Computed values

Task: estimate the DFT (r2SCAN) result for Bi2 Ca1 O6 [P$\bar{3}$1m] (under biaxial strain of -0.5% in the (10$\bar{1}$0) plane).
Answer: CBM effective mass 0.37 m_0

Q: What does MGGAC give for Ba3 In4 O9 [R32]?
A: The CBM effective mass is 0.30 m_0.